Simulation summary

Crystal & Space group & System & Method & γ [mJ/(mol K²)] \\
\hline
Hf2Nb2C3N & Pmmm & - & PBEsol+DMFT & 4.664 \\
Hf2ZrMoC4 & Pmmm & on the lattice of Ti2ZrMoC4 & PBEsol+DMFT & 7.272 \\